First-principles data

monoclinic MgCdZn₂Se₄(010) surface (Cm, #8), 4.1 Å thin film by DFT-PBEsol → surface electron affinity 3.52 eV